Q: What does vdW-DF-cx give for CoRhBi2 [Pmm2]?
A: The density is 10.80 g/cc, the decomposition energy ΔEd (compound minus competing phases) is 321 meV per atom and the total DOS at the Fermi energy is 0.96 per eV per atom.

Q: What does r²SCAN+rVV10 give for a-Ge45Te39Se16 (at.%) (remark: a learned potential made the glass)?
A: The density is 5.28 g/cc.

Task: estimate the r²SCAN+rVV10 result for GeSiS [P6_3/mmc].
Answer: density 3.40 g/cc, decomposition energy ΔEd (compound minus competing phases) 187 meV per atom, cohesive energy 4.17 eV/atom and total DOS at the Fermi energy 0.03 per eV per atom

Q: What does DFT (r2SCAN) give for Zn7HfPO4N5 [Cc]?
A: The density is 6.29 g/cc, the decomposition energy ΔEd (compound minus competing phases) is 56 meV per atom and the cohesive energy is 4.21 eV/atom.

Q: What does DFT (r2SCAN) give for Er2GeO5 [P2_1/c]?
A: The density is 7.75 g/cc and the decomposition energy ΔEd (compound minus competing phases) is 4 meV per atom.
As measured, Er2GeO5 (phase not stated) has a density of 7.28 g/cm³.

Q: What does DFT (r2SCAN) give for Fe2NiCuN [P4/mmm]?
A: The density is 7.69 g/cc.

Q: What does r²SCAN+rVV10 give for tin sesquiselenide (Sn2Se3) [R-3m]?
A: The density is 6.06 g/cc, the decomposition energy ΔEd (compound minus competing phases) is 27 meV per atom, the cohesive energy is 3.44 eV/atom and the total DOS at the Fermi energy is 0.30 per eV per atom.

Task: estimate the a learned potential result for a-(SiO2)0.795(Y2O3)0.114(Al2O3)0.09.
Answer: density 2.832 g/cc, atom density 70.196 atoms/nm³ and ⟨CN_cation⟩ 4.477